Calculated properties

| formula | symmetry | method | ε∞ (HSE06) |
|---|---|---|---|
| HgTi(AsO4)2 | C2/m | HSE06, on the structure from r2SCAN | 3.50 |
| YAlCO | P6_3mc | HSE06, on the structure from r2SCAN+rVV10 | 6.31 |